{"formula": "8H-zinc sulphide", "experimental value": "band gap 3.83 eV (8H)", "xc": "DFT-HSE06", "computed least direct gap [eV]": 3.44}
{"formula": "Al₃AsTe₃", "sg": "#8", "xc": "DFT-HSE06", "computed least direct gap [eV]": 1.31, "computed band gap with spin-orbit coupling [eV]": 1.14, "computed least direct gap with spin-orbit coupling [eV]": 1.26}
{"formula": "double perovskite Ca₂AlNbO₆", "xc": "DFT-HSE06", "computed least direct gap [eV]": 5.17, "computed band gap with spin-orbit coupling [eV]": 5.09}
{"formula": "C₆H₆N₂OS₂", "sg": "#4", "xc": "DFT-HSE06", "computed least direct gap [eV]": 2.67, "computed band gap with spin-orbit coupling [eV]": 2.65}
{"formula": "Dy2Ti2O7", "sg": "Fd-3m", "xc": "r²SCAN0", "remark": "4f levels left out", "computed least direct gap [eV]": 5.66}
{"formula": "Mg₂ZnO₃", "sg": "#9", "xc": "DFT-r2SCAN", "computed least direct gap [eV]": 3.03}
{"formula": "CuPdGaO₄", "sg": "#74", "xc": "DFT-HSE06", "computed least direct gap [eV]": 1.09, "computed band gap with spin-orbit coupling [eV]": 0.73, "computed least direct gap with spin-orbit coupling [eV]": 1.04}
{"formula": "Ta4Pt5Ge5", "sg": "I-4", "xc": "DFT-HSE06", "computed least direct gap [eV]": 2.02, "computed band gap with spin-orbit coupling [eV]": 1.64, "computed least direct gap with spin-orbit coupling [eV]": 1.86}
{"formula": "Sn₂Ta₂O₇", "sg": "#227", "xc": "r²SCAN+rVV10", "computed least direct gap [eV]": 1.77}
{"formula": "C₁₃H₁₄N₄O₃S", "sg": "#2", "xc": "DFT-HSE06", "computed least direct gap [eV]": 4.16, "computed band gap with spin-orbit coupling [eV]": 4.14}
{"formula": "FrRbNaSb", "sg": "P-3m1", "xc": "DFT-HSE06", "computed least direct gap [eV]": 0.78, "computed band gap with spin-orbit coupling [eV]": 0.60, "computed least direct gap with spin-orbit coupling [eV]": 0.60}
{"formula": "CsAg5Te3", "sg": "P42/mnm", "case": "on the r2SCAN+rVV10 structure", "xc": "HSE06 with spin-orbit coupling", "computed least direct gap [eV]": 0.38}
{"formula": "Rb₂NaBO₃", "sg": "#5", "xc": "DFT-HSE06", "computed least direct gap [eV]": 4.47, "computed band gap with spin-orbit coupling [eV]": 4.39}
{"formula": "C₄H₆Cl₄Cu₄N₄", "sg": "#14", "xc": "DFT-HSE06", "computed least direct gap [eV]": 1.32, "computed band gap with spin-orbit coupling [eV]": 1.24}
{"formula": "Lu2GeO5", "sg": "C2/c", "xc": "DFT-HSE06", "computed least direct gap [eV]": 5.58, "computed band gap with spin-orbit coupling [eV]": 5.57}
{"formula": "Ti2RuPdSb2", "sg": "I-42d", "xc": "DFT-HSE06", "computed least direct gap [eV]": 1.24, "computed band gap with spin-orbit coupling [eV]": 1.05, "computed least direct gap with spin-orbit coupling [eV]": 1.20}